DFT results

Q: What does DFT (r2SCAN) give for intermetallic SrMg₄Au (space group Pmma)?
A: The average QTAIM charge of Sr is 1.25 e, the average QTAIM charge of Mg is 0.71 e and the average QTAIM charge of Au is -4.09 e.

Q: What does DFT (r2SCAN) give for As1 Co1 Nd1 O1 (space group P4/nmm)?
A: The interband contribution to ε_2 at 0.5 eV is 3.7, the interband contribution to ε_2 at 0.75 eV is 1.7, the interband contribution to ε_2 at 1 eV is 4.7, the interband contribution to ε_2 at 1.25 eV is 6.0, the interband contribution to ε_2 at 1.5 eV is 9.8 and the interband contribution to ε_2 at 2 eV is 9.0.

Task: estimate the DFT (r2SCAN) result for intermetallic TaPd₂Au₂ (space group C2/m).
Answer: ρλ along the worst axis 24.1 ×10⁻¹⁶ Ω m²

Q: What does DFT (r2SCAN) give for intermetallic NaEuTl₂ (space group Fm3̄m)?
A: The absorption cross section per particle volume (C_abs/V) for a small sphere immersed in water, 400 to 700 nm is 28 μm²/μm³ and the absorption cross section per particle volume (C_abs/V) for a small sphere immersed in water, 700 to 1350 nm is 3.5 μm²/μm³.

Task: estimate the DFT (r2SCAN) result for Y₄Ga₂Si₅ (yttrium gallium silicide) (space group P2/m).
Answer: Re ε_r at 633 nm wavelength 1.7 and imaginary permittivity ε″ at 633 nm 27

Q: What does r2SCAN+rVV10 give for intermetallic Sr₃Ca₂Bi₃ (space group P6₃/mcm)?
A: The electron population outside the atomic regions per formula unit is 0.33.

Q: What does r2SCAN shifted to the HSE06 gap give for double perovskite NaLa₂IrO₆?
A: The calculated absorption onset energy minus bandgap is 0.05 eV, the photon energy hν at the 10 per micron onset of direct absorption is 1.74 eV, the 589 nm absorption coefficient due to k-conserving transitions is 10 per μm and the maximum theoretical PV efficiency for a 0.5-micrometer-thick absorber (direct absorption only) is 23.1 %.

Task: estimate the DFT (r2SCAN) result for a hole trapped by its own lattice distortion in F1 Nd1 S1 (space group P4/nmm).
Answer: trapping energy E_trap 0.08 eV, level energy relative to the VBM (E − E_VBM) 0.63 eV and lattice distortion energy 0.55 eV

Q: What does DFT (r2SCAN) give for Y2Pt6Ge (space group P-3m1)?
A: The g(E_F) is 0.34 per eV per atom.

Task: estimate the r2SCAN with HSE06 band edges result for F_O in La4 O7 S3 Si2 (space group I4₁/amd) (32i site at (0.12, 0.11, 0.04), under the growth conditions most favorable for the defect).
Answer: formation energy (E_F = E_g/2) 0.85 eV

Q: What does DFT (r2SCAN) give for HfZr₂C₃ (hafnium zirconium carbide) (space group P3̄m1)?
A: The bulk elastic modulus is 235 GPa.

Task: estimate the hybrid DFT (HSE06) result for Al_Sn in TiSn₉O₂₀ (titanium tin oxide) (space group C2/m) (2c lattice site at (0, 0, 0.5) in reduced coordinates) (remark: further charges may be stable).
Answer: (0/1-) charge transition level above the VBM 0.76 eV and (0/1-) charge transition level below the CBM 2.51 eV

Q: What does DFT (r2SCAN) give for Ti3B4 (space group Immm)?
A: The zero-point lattice expansion ΔV/V is 0.83 % of volume, the 300 K volume is 9.78 A^3/atom, the density ρ at T = 300 K is 4.53 g/cm3, the static bulk modulus is 231 GPa, the inverse compressibility at 0 K is 225 GPa and the inverse compressibility at 300 K is 223 GPa.
Measurements on it find a density of 4.56 g/cm³ (orthorhombic, theoretical (X-ray) density).

Q: What does r2SCAN+rVV10 give for Ba2 Bi2 O2 Se3 (space group C2/m)?
A: The elastic modulus c44 is 22.2 GPa, the elastic modulus c55 is 26.7 GPa, the elastic modulus c66 is 28.0 GPa, the elastic modulus c15 is 7.5 GPa, the elastic modulus c25 is 7.5 GPa and the elastic modulus c35 is 8.0 GPa.

Task: estimate the r2SCAN+rVV10 shifted to the HSE06 gap result for Na₂Y₂UTe₆ (sodium yttrium uranium telluride) (space group C2/m).
Answer: refractive index along c* at a wavelength of 589 nm 2.62, refractive index at 589 nm in a direction 27° from the b axis 3.05 and index of refraction at 27° to the a-axis for a wavelength of 589 nm 3.10

Q: What does DFT-PBEsol give for intermetallic BaPdInZn₂ (space group I4mm)?
A: The softest optical mode frequency at q = 0 (negative if unstable) is 12.86 cm-1.

Task: estimate the hybrid DFT (HSE06) result for NaLi3V4O12 (space group C2).
Answer: calculated E_gap 4.65 eV

Task: estimate the DFT (r2SCAN) result for CoRhIr2 (space group Cm).
Answer: Co–Rh nearest-neighbor distance 2.64 Å, Rh–Ir nearest-neighbor distance 2.64 Å and shortest Ir–Ir bond length 2.65 Å

Q: What does DFT (r2SCAN) give for UNi₂Ge₂ (uranium nickel germanide) (space group I4/mmm)?
A: The enthalpy of formation is -0.52 eV/atom.

Task: estimate the DFT (r2SCAN) result for Mn7 O48 P12 W1 (space group P1) (remark: the magnetic order is undecided).
Answer: magnetic moment per atom 0.28 Bohr magnetons per atom

Q: What does r2SCAN+U give for Ba₂NpPuO₆ (barium neptunium plutonium oxide) (space group C2/m)?
A: The magnitude of the Np spin magnetic moment with spin-orbit coupling is 2.47 μB and the magnitude of the Pu spin magnetic moment with spin-orbit coupling is 3.39 μB.

Task: estimate the DFT (r2SCAN) result for Zr₃PtS (zirconium platinum sulfide) (space group Cmcm).
Answer: elastic modulus c11 201 GPa, elastic modulus c12 121 GPa, elastic modulus c13 107 GPa, elastic modulus c22 174 GPa, elastic modulus c23 102 GPa and elastic modulus c33 246 GPa

Q: What does r2SCAN+rVV10 shifted to the HSE06 gap give for Hg₅I₂ (mercury iodide) (space group C2/m)?
A: The calculated absorption onset energy minus bandgap is 0.58 eV, the photon energy hν at the 10 per micron onset of direct absorption is 1.63 eV, the 589 nm absorption coefficient due to k-conserving transitions is 32 per μm and the maximum theoretical PV efficiency for a 0.5-micrometer-thick absorber (direct absorption only) is 12.9 %.

Q: What does PET-OMat-S (machine-learned potential) give for ZrAgSi₂ (zirconium silver silicide) (space group P4/nmm)?
A: The Hill shear modulus is 65.58 GPa, the Hill-averaged Young's modulus is 165.7 GPa, the C11 is 198.7 GPa, the C12 is 121.7 GPa, the C13 is 70.40 GPa and the C33 is 153.9 GPa.